tetragonal Zr-Zn-Bi compound Zr5Zn2Bi in I4/mcm by r2SCAN meta-GGA => E_form -0.3 eV/atom
tetragonal Fe-Ni-Cu compound Fe2Ni5Cu in I4/mmm by r2SCAN meta-GGA => absorption cross section per unit volume of a small sphere in water from 400 to 700 nm 12 μm²/μm³, absorption cross section per unit volume of a small sphere in water from 700 to 1350 nm 4.2 μm²/μm³
rhombohedral Li3LaTe3 (lithium lanthanum telluride) in R-3, at 300 K by r2SCAN+rVV10 => phonon frequency at which cumulative κ_lat reaches 50% of the total 29 cm-1, phonon frequency at which cumulative κ_lat reaches 90% of the total 69 cm-1
cubic Ba2GaVO6 (barium gallium vanadium oxide) in Fm-3m by PET-OMAD-S (machine-learned potential) => lowest ω_opt(Γ) (< 0 if imaginary) 131.1 cm-1
YB2C2 in P4/mbm, spin-orbit: if heavy by r2SCAN meta-GGA => phonon-limited resistivity at 300 K along the most conductive direction (r2SCAN, with any spin-orbit correction) 16.71 uOhm cm, resistivity anisotropy ρ_max/ρ_min (r2SCAN, with any spin-orbit correction) 1.03, r2SCAN Ziman electron-phonon resistivity at 77 K, SOC-corrected where applicable 1.11 uOhm cm, phonon-limited TCR at 300 K (r2SCAN, including any SOC correction) 0.481 % per K, r2SCAN Drude scattering time τ of electrons at 300 K, including any SOC correction 10.6 fs, unscreened plasma frequency (r2SCAN, spin-orbit corrected where applicable) 5.22 eV
orthorhombic NbVB3 (niobium vanadium boride) in Cmcm by r2SCAN meta-GGA => CIELAB lightness L* 79, CIELAB red-green coordinate a* 0.00, color parameter b* 6, CIE 1976 a,b chroma 6
ScMo3 in P3m1, (10-12) surface by r2SCAN meta-GGA => surface energy σ 2.5 J m⁻²
orthorhombic Mg-Ag compound Mg5Ag6 in Immm by r2SCAN meta-GGA => ε″ (interband, 0.5 eV) 109, ε″ (interband, 0.75 eV) 68, ε″ (interband, 1 eV) 35, ε″ (interband, 1.25 eV) 24, ε″ (interband, 1.5 eV) 18, ε″ (interband, 2 eV) 11
cubic CaCd3O4 (calcium cadmium oxide) in Pm-3m by HSE06 hybrid DFT (remark: without LO-TO splitting) => top zone-centre optical mode 403 cm-1
monoclinic MgCo4(TeO3)4Br2 in C2/c by the RPA on the spins' coupling (on r2SCAN+U's orbitals) (remark: too small to rank the orders) => RPA energy gain of ferromagnetic over antiparallel alignment -4 meV per magnetic atom
tetragonal TiMnRuGe (titanium manganese ruthenium germanide) in I-4m2 by r2SCAN meta-GGA => V_zz at the Ti nucleus -0.84 ×10²¹ V/m², electric field gradient asymmetry η at the titanium nucleus 0.00, unsigned quadrupole coupling constant (QCC) of Ti 5.02 MHz, highest Ti NQR frequency 1.08 MHz, V_zz at the Mn nucleus 3.05 ×10²¹ V/m², electric field gradient asymmetry η at the manganese nucleus 0.00
hexagonal Tm(10-10)/trigonal SiO2(10-10) by r2SCAN+rVV10 => shortest interfacial contact distance 2.17 Å
tetragonal NiRh2InC (nickel rhodium indium carbide) in P4/mmm by r2SCAN meta-GGA => ε″ (interband, 3 eV) 11, ε″ (interband, 5 eV) 11
orthorhombic antiperovskite Ca3SiO in Pnma, hole carriers by HSE06 with spin–orbit coupling => 600 K Seebeck coefficient when doped to 1e+18 carriers per cubic centimeter 511 uV/K, 600 K Seebeck coefficient when doped to 1e+19 carriers per cubic centimeter 319 uV/K, 600 K Seebeck coefficient when doped to 1e+20 carriers per cubic centimeter 145 uV/K, 600 K Seebeck coefficient when doped to 1e+21 carriers per cubic centimeter 44 uV/K
tetragonal Ca-Rh-Ga compound CaRhGa in P4/nmm by r2SCAN meta-GGA => E_form -0.8 eV/atom
orthorhombic Mg3Hf2TiIr3Al3 in Imm2, +0.75% biaxial strain in the (001) plane by DFT (PBEsol) => energy difference ΔE with respect to the unstrained lattice 0.866 meV atom⁻¹, mean biaxial stress (tension positive) 1.177 GPa
tetragonal YBiV2O8 (yttrium bismuth vanadium oxide) in I-4m2, electrons as charge carriers by HSE06 with spin–orbit coupling => maximum power factor divided by relaxation time at 300 K 12 ×10¹⁰ W/(m K² s), maximum power factor divided by relaxation time at 600 K 22 ×10¹⁰ W/(m K² s), maximum power factor divided by relaxation time at 900 K 26 ×10¹⁰ W/(m K² s)
trigonal CsTaWN4 (cesium tantalum tungsten nitride) in P-3m1 by HSE06 hybrid DFT => calculated E_g 1.8 eV
trigonal CoSi4 (cobalt silicide) in P3121 by r2SCAN meta-GGA => near-Fermi-level density of states (DOS, window half-width ≈ 0.4 eV) 0.210 states/eV per atom
Sc4S3O3 in C2, on the lattice of Ti4S3O3 by r2SCAN meta-GGA => lowest ω_opt(Γ) (< 0 if imaginary) -40.95 cm-1
rhombohedral SrMoF6 (strontium molybdenum fluoride) in R-3 by r2SCAN meta-GGA => cell volume per atom 21 A^3/atom
V3WAl in P-1 by r2SCAN meta-GGA => worst-axis ρ_0λ 26.4 ×10⁻¹⁶ Ω m²
Ca2LaIr in Cmcm by r2SCAN+rVV10 => distance between the nearest lanthanum and iridium atoms 2.72 Å, distance between the nearest calcium and iridium atoms 3.05 Å
Ba5P4 in Pnma by HSE06 hybrid DFT => calculated E_g 1.6 eV
orthorhombic Cs2AgCl (cesium silver chloride) in Cmcm by DFT (PBEsol) => E_form -0.9 eV/atom
Pd3Au in Pmm2 by HSE06 hybrid DFT (remark: doubtful: it includes the strain energy of another functional's geometry) => relative total energy (Pm-3m phase taken as zero) 43.98 meV atom⁻¹
tetragonal CuSb2Xe4F20 in I-4 by r2SCAN+rVV10 => cell volume per atom 18 A^3/atom
Ti8Nb in I4/mmm by r2SCAN meta-GGA => reflection dip wavelength λ_dip 510 nm, reflectivity at the dip 50 %
tetragonal BaPdTe (barium palladium telluride) in I41md, V_Te center, in the growth that favours it most by r2SCAN+rVV10 with HSE06 band edges => midgap formation energy 1.58 eV
monoclinic CaTa2O6 (calcium tantalum oxide) in C2/m by DFT (PBEsol) (remark: without LO-TO splitting) => top zone-centre optical mode 846 cm-1
cubic LiAuGe2Cl6 in Pa-3, window: 120 400 by r2SCAN meta-GGA (remark: with a line 98% as strong at 123 cm⁻¹) => wavenumber of the most intense Raman band in the 120–400 cm⁻¹ region 382 cm-1
monolayer α-In2Se3 (tetrahedral In down) on MoSi2(110) by r2SCAN+rVV10 (remark: the sheet didn't stay whole) => work of separation without relaxation 1.899 J m⁻², interlayer distance 2.39 Å, work function Φ of the contact 4.190 eV, shift of the vacuum level caused by the 2D overlayer 1.056 eV